First-principles data

Formula & Space group & Functional & Remark & Result \\
\hline
VRh₂Pd & P4/mmm & r2SCAN & - & unit cell volume (4 atoms) 54.83 Å³; volume per atom 13.71 Å³ \\
Mg₂Mn₃O₈ & P6₃mc & r2SCAN & doubtful: the cells may differ in a second way, such as a distortion that only some of them made, so their differences needn't come from the stated change & unit cell volume (26 atoms) 263.7 Å³ \\
OsFeSb₃As & Pm & PBEsol & - & unit cell volume (Z = 1) 115.1 Å³ \\
YCo2Si2 & I4/mmm & r2SCAN & - & unit cell volume (10 atoms) 144.3 Å³ \\
Cs₂SrSn₂S₄ & C2/m & PET-OMAD-S (machine-learned potential) & - & unit cell volume (18 atoms) 558.9 Å³ \\
MoRu₂ & P6̄m2 & PBEsol & - & unit cell volume 83.84 Å³; number of formula units Z 2; volume per atom 13.97 Å³ \\
Ga2O & P63mc & MS-PBEl & - & unit cell volume 103.9 Å³; number of formula units Z 2 \\
A-type europium(III) oxide & P3̄m1 & PET-OMat-S (machine-learned potential) & - & unit cell volume 74.30 Å³; number of formula units Z 1 \\